Calculated properties

[RPBE] K2PdSe10 in Pbam (remark: it relaxed far from the starting structure): cell volume (52 atoms) = 2096 Å³, volume per atom = 40.30 Å³